[r2SCAN meta-GGA] NaAlO2 (P41212): S_vib(50 K) = 4.0 J/(mol K), S_vib(100 K) = 16.8 J/(mol K), S_vib(200 K) = 46.0 J/(mol K), S_vib(298 K) = 71.6 J/(mol K), S_vib(600 K) = 128.8 J/(mol K), S_vib(1000 K) = 176.8 J/(mol K) [measured: NaAlO2 (Pna21): standard entropy 70.7 J/(mol K) (298 K)]
[r2SCAN meta-GGA] YCuZn (P-6m2): formation energy relative to the convex hull = 21 meV/atom, energy of cohesion = 3.49 eV/atom, DOS at the Fermi level = 0.74 per eV per atom, bare Sommerfeld coefficient = 5.25 mJ/(mol K²), theoretical density = 6.28 g/cm3
[r2SCAN meta-GGA] LiPaU2S4 (P2/m): formation energy relative to the convex hull = 38 meV/atom, energy of cohesion = 5.57 eV/atom, DOS at the Fermi level = 0.64 per eV per atom, bare Sommerfeld coefficient = 12.00 mJ/(mol K²), theoretical density = 8.30 g/cm3, heat of formation with spin-orbit effects included = -1.732 eV/atom
[r2SCAN meta-GGA] InPd8Sb2 (No. 8): formation energy relative to the convex hull = 47 meV/atom, energy of cohesion = 4.10 eV/atom, DOS at the Fermi level = 0.38 per eV per atom, bare Sommerfeld coefficient = 9.8 mJ/(mol K²), theoretical density = 10.76 g/cm3, heat of formation with spin-orbit effects included = -0.427 eV/atom
[r2SCAN meta-GGA] InZrRu2 (No. 123): formation energy relative to the convex hull = 17 meV/atom, energy of cohesion = 5.63 eV/atom, DOS at the Fermi level = 0.55 per eV per atom, bare Sommerfeld coefficient = 5.16 mJ/(mol K²), theoretical density = 10.16 g/cm3
[PBEsol+DMFT] orthorhombic nickel germanide (NiGe), -1% biaxial strain in the (001) plane: Sommerfeld constant = 1.572 mJ/(mol K²)
[r2SCAN+DMFT at 600 K with a fixed double counting] Ga3OsY2 (No. 194): smaller of the magnetic-ion shares of the valence and conduction band edge states in DMFT, taken as 0 when no gap exists or a wide band sets it = 0.00 %, electronic heat capacity coefficient by DMFT = 4.92 mJ/(mol K²)
[r2SCAN meta-GGA] La8RuSn2 (C2/m): formation energy relative to the convex hull = 58 meV/atom, energy of cohesion = 4.48 eV/atom, DOS at the Fermi level = 1.02 per eV per atom, bare Sommerfeld coefficient = 26.3 mJ/(mol K²), theoretical density = 6.96 g/cm3, heat of formation with spin-orbit effects included = -0.459 eV/atom
[r2SCAN, quasi-harmonic to first order, at constant pressure, with the electrons' part, if any] UCo (I213): constant-pressure heat capacity C_p at 300 K computed with the r2SCAN functional = 50.2 J/(mol K)
[r2SCAN meta-GGA] InZn3Ba4 (No. 25): formation energy relative to the convex hull = 30 meV/atom, energy of cohesion = 2.14 eV/atom, DOS at the Fermi level = 0.68 per eV per atom, bare Sommerfeld coefficient = 12.80 mJ/(mol K²), theoretical density = 4.89 g/cm3
[r2SCAN meta-GGA] Rh2PtSn4 (R-3m): formation energy relative to the convex hull = 33 meV/atom, energy of cohesion = 4.69 eV/atom, DOS at the Fermi level = 0.36 per eV per atom, bare Sommerfeld coefficient = 5.88 mJ/(mol K²), theoretical density = 10.21 g/cm3, heat of formation with spin-orbit effects included = -0.452 eV/atom
[r2SCAN+rVV10] amorphous Ge29Ga14Se40Te17 (remark: a learned potential made the glass): lattice vibrational entropy at 300 K = 4.93 k_B per atom, energy of zero-point motion = 25.4 meV/atom